Calculated properties

formula & space group & case & method & remark & result \\
\hline
As2SeS2 & P21/c, #14 & p-type carriers & HSE06+SOC & - & highest power factor over relaxation time (300 K) 11 ×10¹⁰ W/(m K² s); highest power factor over relaxation time (600 K) 23 ×10¹⁰ W/(m K² s) \\
InGaAsP & R3m, #160 & p-type carriers & r2SCAN+SOC & The undoped crystal's own electrons and holes change the coefficient by 10 μV/K or more up to 10¹⁸ per cm³ at 600 K and up to 10¹⁹ at 900 K, and the second set's often at heavier doping and lower temperature too. Those values, of which some even have their sign reversed, hang on the gap, and on giving electrons and holes the same relaxation time. r2SCAN usually makes a gap too narrow. HSE06 gives these bands a gap of 0.61 eV & highest power factor over relaxation time (300 K) 5.9 ×10¹⁰ W/(m K² s); highest power factor over relaxation time (600 K) 19 ×10¹⁰ W/(m K² s); highest power factor over relaxation time (900 K) 35 ×10¹⁰ W/(m K² s) \\
SrTeS2 & C2/c, #15 & conduction electrons & HSE06+SOC & - & highest power factor over relaxation time (with a coefficient of at least 100 microvolt per K, 300 K) 5.6 ×10¹⁰ W/(m K² s); highest power factor over relaxation time (with a coefficient of at least 100 microvolt per K, 600 K) 36 ×10¹⁰ W/(m K² s) \\
CuTe2Br & P21/c, #14 & conduction electrons & HSE06+SOC & - & highest power factor over relaxation time (300 K) 9.6 ×10¹⁰ W/(m K² s); highest power factor over relaxation time (600 K) 20 ×10¹⁰ W/(m K² s); highest power factor over relaxation time (900 K) 28 ×10¹⁰ W/(m K² s) \\
grumiplucite (Bi2HgS4) & C2/m, #12 & conduction electrons & r2SCAN+SOC & The undoped crystal's own electrons and holes change the coefficient by 10 μV/K or more up to 10¹⁸ per cm³ at 900 K, and the second set's often at heavier doping and lower temperature too. Those values hang on the gap, and on giving electrons and holes the same relaxation time. r2SCAN usually makes a gap too narrow. HSE06 gives these bands a gap of 1.35 eV & highest power factor over relaxation time (300 K) 3.3 ×10¹⁰ W/(m K² s); highest power factor over relaxation time (600 K) 8.2 ×10¹⁰ W/(m K² s); highest power factor over relaxation time (900 K) 13 ×10¹⁰ W/(m K² s) \\
rhombohedral ErOF & - & p-type carriers & DFT-HSE06 & - & highest power factor over relaxation time (300 K) 18 ×10¹⁰ W/(m K² s); highest power factor over relaxation time (600 K) 32 ×10¹⁰ W/(m K² s); highest power factor over relaxation time (900 K) 38 ×10¹⁰ W/(m K² s) \\
Y2(CN2)3 & C2/m, #12 & p-type carriers & r2SCAN+SOC & - & highest power factor over relaxation time (300 K) 9.4 ×10¹⁰ W/(m K² s); highest power factor over relaxation time (600 K) 19 ×10¹⁰ W/(m K² s); highest power factor over relaxation time (900 K) 26 ×10¹⁰ W/(m K² s) \\
ordered Hg0.5Zn0.5Te & Pmn21, #31 & p-type carriers & r2SCAN+SOC & The undoped crystal's own electrons and holes change the coefficient by 10 μV/K or more up to 10¹⁸ per cm³ at 600 K and up to 10¹⁹ at 900 K, and the second set's often at heavier doping and lower temperature too. Those values, of which some even have their sign reversed, hang on the gap, and on giving electrons and holes the same relaxation time. r2SCAN usually makes a gap too narrow. HSE06 gives these bands a gap of 0.72 eV & highest power factor over relaxation time (300 K) 3.4 ×10¹⁰ W/(m K² s); highest power factor over relaxation time (600 K) 11 ×10¹⁰ W/(m K² s); highest power factor over relaxation time (900 K) 21 ×10¹⁰ W/(m K² s) \\
Ba3SrSb2O9 & P-1, #2 & conduction electrons & HSE06+SOC & - & highest power factor over relaxation time (300 K) 2.6 ×10¹⁰ W/(m K² s); highest power factor over relaxation time (600 K) 7.4 ×10¹⁰ W/(m K² s); highest power factor over relaxation time (900 K) 12 ×10¹⁰ W/(m K² s) \\
SnW2O8 & P2/c & holes & r2SCAN+SOC & The holes are so heavy that they may hop rather than move in bands, which the calculation assumes & highest power factor over relaxation time (300 K) 15 ×10¹⁰ W/(m K² s); highest power factor over relaxation time (600 K) 19 ×10¹⁰ W/(m K² s); highest power factor over relaxation time (900 K) 19 ×10¹⁰ W/(m K² s) \\
MgScO(BO3) & Pnma & electrons & r2SCAN+SOC & - & highest power factor over relaxation time (300 K) 8.7 ×10¹⁰ W/(m K² s); highest power factor over relaxation time (600 K) 11 ×10¹⁰ W/(m K² s); highest power factor over relaxation time (900 K) 11 ×10¹⁰ W/(m K² s) \\
SrCaAs2O7 & P-1, #2 & p-type carriers & r2SCAN+SOC & The holes are so heavy that they may hop rather than move in bands, which the calculation assumes & highest power factor over relaxation time (300 K) 4.5 ×10¹⁰ W/(m K² s); highest power factor over relaxation time (600 K) 4.9 ×10¹⁰ W/(m K² s); highest power factor over relaxation time (900 K) 5.5 ×10¹⁰ W/(m K² s) \\
InF & P4/nmm & holes & HSE06+SOC & - & highest power factor over relaxation time (900 K) 0.00077 ×10¹⁰ W/(m K² s) \\
SrBr2·H2O & Pnma, #62 & p-type carriers & HSE06+SOC & - & highest power factor over relaxation time (300 K) 4.6 ×10¹⁰ W/(m K² s); highest power factor over relaxation time (600 K) 10 ×10¹⁰ W/(m K² s); highest power factor over relaxation time (900 K) 16 ×10¹⁰ W/(m K² s) \\
antiperovskite Mg3BiN & - & p-type carriers & HSE06+SOC & - & highest power factor over relaxation time (300 K) 4.8 ×10¹⁰ W/(m K² s); highest power factor over relaxation time (600 K) 13 ×10¹⁰ W/(m K² s); highest power factor over relaxation time (900 K) 31 ×10¹⁰ W/(m K² s) \\
pyrargyrite (Ag3SbS3) & - & conduction electrons & HSE06+SOC & - & highest power factor over relaxation time (with a coefficient of at least 100 microvolt per K, 300 K) 9.5 ×10¹⁰ W/(m K² s) \\
LaAgZnAs2 & P3m1, #156 & p-type carriers & r2SCAN+SOC & The undoped crystal's own electrons and holes change the coefficient by 10 μV/K or more up to 10¹⁸ per cm³ at 600 K and up to 10¹⁹ at 900 K, and the second set's often at heavier doping and lower temperature too. Those values hang on the gap, and on giving electrons and holes the same relaxation time. r2SCAN usually makes a gap too narrow. HSE06 gives these bands a gap of 0.71 eV & highest power factor over relaxation time (with a coefficient of at least 100 microvolt per K, 300 K) 5.1 ×10¹⁰ W/(m K² s); highest power factor over relaxation time (with a coefficient of at least 100 microvolt per K, 600 K) 22 ×10¹⁰ W/(m K² s) \\
In2SnTe & I-42d, #122 & conduction electrons & r2SCAN+SOC & The undoped crystal's own electrons and holes change the coefficient by 10 μV/K or more up to 10¹⁸ per cm³ at 600 K and up to 10¹⁹ at 900 K, and the second set's often at heavier doping and lower temperature too. Those values hang on the gap, and on giving electrons and holes the same relaxation time. r2SCAN usually makes a gap too narrow. HSE06 gives these bands a gap of 0.19 eV & highest power factor over relaxation time (300 K) 0.42 ×10¹⁰ W/(m K² s); highest power factor over relaxation time (600 K) 2.9 ×10¹⁰ W/(m K² s); highest power factor over relaxation time (900 K) 13 ×10¹⁰ W/(m K² s) \\
BaReH9 & P63/mmc & holes & r2SCAN+SOC & - & highest power factor over relaxation time (600 K) 15 ×10¹⁰ W/(m K² s); highest power factor over relaxation time (900 K) 24 ×10¹⁰ W/(m K² s) \\
CaAl2Si2 & P-3m1, #164 & conduction electrons & HSE06+SOC & - & highest power factor over relaxation time (300 K) 11 ×10¹⁰ W/(m K² s); highest power factor over relaxation time (600 K) 34 ×10¹⁰ W/(m K² s); highest power factor over relaxation time (900 K) 60 ×10¹⁰ W/(m K² s) \\
KScH2As2O8 & C2/c & electrons & r2SCAN+SOC & - & highest power factor over relaxation time (300 K) 3.1 ×10¹⁰ W/(m K² s); highest power factor over relaxation time (600 K) 8.0 ×10¹⁰ W/(m K² s); highest power factor over relaxation time (900 K) 13 ×10¹⁰ W/(m K² s) \\
Mg3BN3 & P4/mmm, #123 & conduction electrons & HSE06+SOC & - & highest power factor over relaxation time (300 K) 2.5 ×10¹⁰ W/(m K² s); highest power factor over relaxation time (600 K) 7.0 ×10¹⁰ W/(m K² s); highest power factor over relaxation time (900 K) 13 ×10¹⁰ W/(m K² s) \\
EuGe2-type CaSi2 & P-3m1 & electrons & r2SCAN+SOC & The undoped crystal's own electrons and holes change the coefficient by 10 μV/K or more up to 10²¹ per cm³ at 300 K, up to 10²¹ at 600 K and up to 10²¹ at 900 K, and the second set's often at heavier doping and lower temperature too. Those values hang on the overlap, and on giving electrons and holes the same relaxation time. r2SCAN can close a real gap & highest power factor over relaxation time (300 K) 3.1 ×10¹⁰ W/(m K² s); highest power factor over relaxation time (600 K) 12 ×10¹⁰ W/(m K² s); highest power factor over relaxation time (900 K) 25 ×10¹⁰ W/(m K² s) \\
BiCdS2Br & C2/m, #12 & p-type carriers & HSE06+SOC & - & highest power factor over relaxation time (300 K) 19 ×10¹⁰ W/(m K² s); highest power factor over relaxation time (600 K) 36 ×10¹⁰ W/(m K² s); highest power factor over relaxation time (900 K) 51 ×10¹⁰ W/(m K² s) \\
Au2O(SeO3)2 & Pba2, #32 & conduction electrons & r2SCAN+SOC & - & highest power factor over relaxation time (300 K) 4.6 ×10¹⁰ W/(m K² s); highest power factor over relaxation time (600 K) 13 ×10¹⁰ W/(m K² s); highest power factor over relaxation time (900 K) 20 ×10¹⁰ W/(m K² s) \\
LiB6C & Amm2 & electrons & HSE06+SOC & - & highest power factor over relaxation time (300 K) 2.5 ×10¹⁰ W/(m K² s); highest power factor over relaxation time (600 K) 7.0 ×10¹⁰ W/(m K² s); highest power factor over relaxation time (900 K) 12 ×10¹⁰ W/(m K² s) \\
Sr6ScAl(BO3)6 & R-3, #148 & p-type carriers & r2SCAN+SOC & The holes are so heavy that they may hop rather than move in bands, which the calculation assumes & highest power factor over relaxation time (300 K) 4.5 ×10¹⁰ W/(m K² s); highest power factor over relaxation time (600 K) 4.8 ×10¹⁰ W/(m K² s); highest power factor over relaxation time (900 K) 4.5 ×10¹⁰ W/(m K² s) \\
Sr2Cu2O5 & Pbam, #55 & conduction electrons & r2SCAN+SOC & The undoped crystal's own electrons and holes change the coefficient by 10 μV/K or more up to 10²¹ per cm³ at 300 K, up to 10²¹ at 600 K and up to 10²¹ at 900 K, and the second set's often at heavier doping and lower temperature too. Those values hang on the overlap, and on giving electrons and holes the same relaxation time. r2SCAN can close a real gap & highest power factor over relaxation time (300 K) 3.1 ×10¹⁰ W/(m K² s); highest power factor over relaxation time (600 K) 7.2 ×10¹⁰ W/(m K² s); highest power factor over relaxation time (900 K) 10 ×10¹⁰ W/(m K² s) \\
CaBeB2O5 & P21/c, #14 & conduction electrons & r2SCAN+SOC & - & highest power factor over relaxation time (300 K) 3.5 ×10¹⁰ W/(m K² s); highest power factor over relaxation time (600 K) 11 ×10¹⁰ W/(m K² s); highest power factor over relaxation time (900 K) 22 ×10¹⁰ W/(m K² s) \\
Ga4SnSb2Te & I-42m, #121 & p-type carriers & HSE06+SOC & - & highest power factor over relaxation time (300 K) 4.4 ×10¹⁰ W/(m K² s); highest power factor over relaxation time (600 K) 17 ×10¹⁰ W/(m K² s); highest power factor over relaxation time (900 K) 35 ×10¹⁰ W/(m K² s) \\
SrC2O4·H2O & P-1, #2 & conduction electrons & r2SCAN+SOC & - & highest power factor over relaxation time (300 K) 7.8 ×10¹⁰ W/(m K² s); highest power factor over relaxation time (600 K) 9.1 ×10¹⁰ W/(m K² s); highest power factor over relaxation time (900 K) 8.1 ×10¹⁰ W/(m K² s) \\
3R-MoS2 & - & p-type carriers & HSE06+SOC & - & highest power factor over relaxation time (with a coefficient of at least 100 microvolt per K, 900 K) 19 ×10¹⁰ W/(m K² s) \\